Calculated properties

r²SCAN+U shifted to the HSE06 gap gives CrVO4 (space group Pmn21) a calculated absorption onset energy minus bandgap of 0.27 eV, a direct absorption edge (α = 10 μm⁻¹) of 2.22 eV, a direct absorption coefficient at 589 nm of 1.9 per μm and a η_max of an ideal 0.5 μm thick solar cell (direct transitions only) of 18.7 %.